Simulation summary

[BSE on r²SCAN] LiNO3 in R-3c: linear dichroism of the N K edge = 21.49 Mb, depth of the N K edge's first peak under the conduction band by the Bethe-Salpeter equation = 6.6 eV